compound & symmetry & case & functional & remark & result \\
\hline
MnIrCl6 & C2, no. 5 & - & r²SCAN & - & mean atomic spin moment of manganese including its induced spin density 3.99 μ_B \\
In2Hf3Se6 & C2/m & - & r2SCAN+rVV10 & - & real part of the dielectric function at 633 nm 10; imaginary part of the dielectric function at 633 nm 3.7 \\
LaNi2As2 & P4/nmm & - & r²SCAN & - & electric field gradient V_zz at La 0.09 ×10²¹ V/m²; lanthanum electric field gradient (EFG) asymmetry parameter 0.00; magnitude of the La quadrupole coupling constant 0.431 MHz; maximum lanthanum nuclear quadrupole resonance (NQR) frequency 0.092 MHz \\
CrNbO4 & C2/m & - & r²SCAN & - & net spin moment 0.00 μB per atom \\
Y5AsTe4 & I4/mmm, no. 139 & - & r2SCAN+rVV10 & - & 450 nm reflectance 24 %; 550 nm reflectance 21 %; 633 nm reflectance 23 %; 650 nm reflectance 25 % \\
K2Pr2Sb2O & I4/mmm, no. 139 & - & r²SCAN & 4f moments left out & net spin moment 0.00 μB per atom \\
C18H17BrO4 & P-1, no. 2 & - & r2SCAN+rVV10 shifted to the HSE06 gap & - & refractive index at 589 nm in a direction 54° from the a axis 1.57; refractive index n for 589 nm light polarised at 35° to the c axis 1.93; refractive index at 589 nm in a direction 40° from the a axis 2.53 \\
La2ScSi2 & P4/mbm, no. 127 & - & r²SCAN & - & elastic stiffness constant C11 116 GPa; elastic stiffness constant C12 37.9 GPa; elastic stiffness constant C13 52.3 GPa; elastic stiffness constant C33 124 GPa; elastic stiffness constant C44 67.6 GPa; elastic stiffness constant C66 44.5 GPa \\
SrPtGeSi2 & I4mm, no. 107 & - & r²SCAN & - & C_abs/V of a small sphere in water (400–700 nm) 15 μm²/μm³; C_abs/V of a small sphere in water (700–1350 nm) 5.2 μm²/μm³ \\
In5NP2As2 & R3m, no. 160 & -2.4% biaxial strain in the (0001) plane & vdW-DF3-opt1 & without LO-TO splitting & highest Γ-point phonon frequency 495 cm^-1 \\
Pm-3m Ni3Ge(100) on R-3c LaCuO3(01-12) & - & - & r2SCAN+rVV10 & - & interface separation energy 4.10 J/m2; smallest cross-interface atomic separation 1.86 Å; work function difference (Ni3Ge minus LaCuO3) -1.18 eV \\
monolayer GaTe on TiSe2 & - & - & r2SCAN+rVV10 with HSE06 band edges & this method failed a lab check: a barrier's change between two contacts, against spectra & barrier height Φ_Bn 1.687 eV; barrier height Φ_Bp 0.436 eV \\